With DFT (r2SCAN), we obtain for tetragonal Rh₅MnTi₄ (P4/mmm, no. 123) a mean interband ε2 from 800 to 2500 nm of 30. Calculations on hexagonal In₃Pt₂Gd₃ (P-62m, no. 189) with DFT (r2SCAN) yield a formation energy of -0.95 eV/atom. Calculations on monoclinic InTlBr₄ (P2/c, no. 13) with r²SCAN+rVV10 yield a calculated least direct gap of 3.26 eV and a calculated band gap with spin-orbit coupling of 3.14 eV. With hybrid DFT (HSE06), we obtain for a N dopant on a S site in monoclinic In₂ZnCu₂S₅ (Cm, no. 8) (at (0.3, 0, 0.53), Wyckoff 2a) a transition level above valence band (0/-1) of 0.09 eV and a transition level below conduction band (0/-1) of 1.07 eV. With r²SCAN+U, we obtain for Cu7NiCr8O32 (P-1) (remark: the magnetic order is undecided) a largest atomic moment of 1.69 μB, a magnetisation of 0.06 T and a lead of parallel spins over the best other order of -1 meV per magnetic atom. Calculations on tetragonal Cu₃Sr₂BaO₆ (P4/mmm, no. 123) with r²SCAN+U yield a states at the Fermi level per eV per atom of its element (Ba 5d) of 0.012, a states at the Fermi level per eV per atom of its element (Sr 4d) of 0.069, a states at the Fermi level per eV per atom of its element (Cu 3d) of 0.58 and a states at the Fermi level per eV per atom of its element (O 2p) of 0.56. With hybrid DFT (HSE06), we obtain for CaCuGe2O6 (C2/c) a sizes of the largest moments within atomic spheres (Cu) of 0.74 μB. With r²SCAN+rVV10, we obtain for tetragonal Zn₂SbI (I-42d, no. 122) a formation energy of -0.24 eV/atom.